When Mo2P2O11 in Cm is calculated with r2SCAN+U, the ρ is 3.54 g cm⁻³ and the energy relative to competing phases is 32 meV/atom.